Crystal; Symmetry; Functional; Remark; Result
intermetallic BaCaNi; C2/m, monoclinic; r2SCAN+rVV10; -; unit-cell volume (12 atoms) 412.1 Å³
Bi2Sb; P-3m1; r2SCAN+rVV10; -; unit-cell volume (3 atoms) 97.11 Å³
CsCl-type PtAl; -; DFT (PBE); -; unit-cell volume (Z = 1) 29.45 Å³
NbZrCN; R3m; HSE06 hybrid DFT; -; "unit-cell volume (hexagonal axes) 138.4 Å³; number of atoms in the cell 12"
LaZnGa; P4/nmm; HSE06 hybrid DFT; -; "unit-cell volume 144.6 Å³; number of formula units Z 2"
intermetallic IrPtCu2Al4; Cmm2, orthorhombic; mBEEF; -; unit-cell volume (Z = 2) 213.1 Å³
K2BiRuO6; Fm-3m; TM; -; "unit-cell volume 585.3 Å³; number of atoms in the cell 40"
GeBi2Sb2Te7; P3m1, trigonal; rev-vdW-DF2; -; "unit-cell volume 389.8 Å³; number of atoms in the cell 12; volume per atom 32.49 Å³"
potassium platinum phosphide (KPt2P2); I4/mmm, tetragonal; DFT (PBEsol); -; "unit-cell volume 212.0 Å³; number of atoms in the cell 10"
BiSb3Se6; R3m; PBE+D3(BJ); -; "unit-cell volume (hexagonal axes, Z = 3) 801.2 Å³; volume per atom 26.71 Å³"
NaSbO2; C2/c; r2SCAN meta-GGA; -; unit-cell volume (Z = 4) 247.4 Å³
scandium aluminum fluoride (ScAl2F9); P4/mmm, tetragonal; DFT (PBEsol); doubtful; "unit-cell volume 159.8 Å³; number of atoms in the cell 12; volume per atom 13.31 Å³"
lutetium hexaboride; Pm-3m, cubic; DFT-LDA; -; "unit-cell volume 64.91 Å³; number of formula units Z 1"
VOCl2; Imm2; r2SCAN+U+rVV10; -; unit-cell volume (16 atoms) 298.1 Å³
ordered ZnS0.6Se0.2Te0.2; Imm2, orthorhombic; WC; -; "unit-cell volume (20 atoms) 425.1 Å³; volume per atom 21.26 Å³"
carbon dioxide; P4_2/mnm, tetragonal; r2SCAN+D3(BJ); doubtful: two programs disagree under rVV10; unit-cell volume (Z = 2) 83.86 Å³
zinc tin sulfide (Zn4SnS5); I4/mmm, tetragonal; HSEsol; -; "unit-cell volume 348.5 Å³; number of formula units Z 2; volume per atom 17.43 Å³"
indium phosphide; -; PET-OMat-S (machine-learned potential); -; "unit-cell volume 211.6 Å³; number of formula units Z 4; volume per atom 26.45 Å³"
Ni; Fm-3m; DFT (PBEsol); -; unit-cell volume (4 atoms) 41.54 Å³
PdNi; P-3m1; SevenNet-l3i5 (machine-learned potential); -; unit-cell volume (Z = 2) 54.40 Å³
calcium lanthanum nickel nitride (Ca2La4Ni3N6); Immm, orthorhombic; r2SCAN meta-GGA; -; unit-cell volume (Z = 2) 497.7 Å³
Sn4SSeTe2; Pm; r2SCAN+rVV10; -; "unit-cell volume 232.4 Å³; number of atoms in the cell 8"
silver indium tin antimonide (Ag4InSn2Sb); I4/mmm, tetragonal; DFT (PBEsol); -; unit-cell volume (Z = 2) 365.2 Å³
titanium tantalum silicide (TiTaSi4); Amm2, orthorhombic; DFT (PBEsol); -; "unit-cell volume 171.1 Å³; number of atoms in the cell 12"